Calculated properties

Calculations on Ti5W4Ir in P4/mmm with PET-OMAD-S (machine-learned potential) yield a unit-cell volume of 152.7 Å³, a number of atoms in the cell of 10 and a volume per atom of 15.27 Å³.
With optB88-vdW, we obtain for wurtzite CdS in #186 a unit-cell volume (Z = 2) of 104.3 Å³.
With HSE06, we obtain for Ca4PrO(BO3)3 in Cm a unit-cell volume (36 atoms) of 463.7 Å³ and a volume per atom of 12.88 Å³.
Calculations on monoclinic Mn3SnO8 in #3 with r²SCAN+U yield a unit-cell volume (Z = 1) of 117.8 Å³.